When Ca2Ir3Zn in R-3m is calculated with r2SCAN, the number of electrons in occupied 5d states per Ir atom is 8.3, the occupied Ir 5d band center relative to the Fermi level is -2.61 eV, the number of electrons in occupied 3d states per Zn atom is 9.9 and the occupied Zn 3d band center relative to the Fermi level is -7.42 eV. We ran r2SCAN on RhVZr2 in P4/mmm, No. 123 and found that its number of electrons in occupied 4d states per Zr atom is 3.1, its occupied Zr 4d band center relative to the Fermi level is -2.32 eV, its number of electrons in occupied 3d states per V atom is 3.8, its occupied V 3d band center relative to the Fermi level is -1.73 eV, its number of electrons in occupied 4d states per Rh atom is 8.3 and its occupied Rh 4d band center relative to the Fermi level is -3.11 eV.